First-principles data

| formula | symmetry | theory | result |
|---|---|---|---|
| HoOF | R-3m | MACE-MPA-0+D3(BJ) (machine-learned potential) | cell volume (hexagonal axes, 18 atoms) 235.8 Å³; volume per atom 13.10 Å³ |
| TiSiTaC3 | Imm2, no. 44 | r2SCAN | cell volume 119.7 Å³; number of atoms in the cell 12 |
| W7Zr2CsSi18N36 | P-6m2, no. 187 | r2SCAN | cell volume (Z = 1) 871.7 Å³ |
| Ce3SbSe2 | P-3m1 | r²SCAN+rVV10 | cell volume 175.3 Å³; number of formula units Z 1; volume per atom 29.21 Å³ |
| C10Cl8 | P2_1/c, no. 14 | PET-MAD-S 1.6+D3(BJ) (machine-learned potential) | cell volume (Z = 2) 657.0 Å³ |
| Sn4C3Ge | P-4m2, no. 115 | LDA | cell volume (Z = 1) 141.8 Å³; volume per atom 17.73 Å³ |
| Ga3BiS2Te4 | R3m, no. 160 | LDA | cell volume (hexagonal axes) 737.7 Å³; number of formula units Z 3 |
| GaAlP2 | P-4m2, no. 115 | PET-OMat-S (machine-learned potential) | cell volume 83.52 Å³; number of formula units Z 1 |
| Ge2Bi2STe4 | Cm, no. 8 | PBEsol | cell volume 546.6 Å³; number of atoms in the cell 18 |
| MoRh2 | Cmcm | r2SCAN | cell volume 170.0 Å³; number of atoms in the cell 12; volume per atom 14.17 Å³ |
| CuSc3N | Pm-3m, no. 221 | r2SCAN | cell volume (5 atoms) 83.15 Å³ |
| TiHfSrBaO6 | F-43m, no. 216 | PBEsol | cell volume 524.2 Å³; number of formula units Z 4 |